Computed values

CsICl₆ (R3̄)
functional: HSE06
unit-cell volume (hexagonal axes, 24 atoms): 815.9 Å³

Tc₃Mo₃CaGe₆ (P6mm)
functional: r2SCAN
unit-cell volume (Z = 1): 214.1 Å³

BiNbO4 (I41/a)
functional: optB88-vdW
unit cell volume (24 atoms): 333.5 Å³

Bi₄Mn₂MgCa (Pmm2)
functional: MACE-MPA-0 (machine-learned potential)
volume of the conventional unit cell (Z = 1): 215.0 Å³

MoWSi₄ (Pmmn)
functional: PBE
unit cell volume (12 atoms): 163.6 Å³
volume per atom: 13.63 Å³

TaAgRb₂Te₄ (Fddd)
functional: r²SCAN+rVV10
unit cell volume (Z = 8): 2422 Å³

ReMo₃S₅Se₃ (P3m1)
functional: r²SCAN+D3(BJ)
conventional cell volume (Z = 1): 224.1 Å³

Ca₂PbNP (P4/mmm)
functional: PBEsol+D3(BJ)
conventional cell volume: 101.8 Å³
number of formula units Z: 1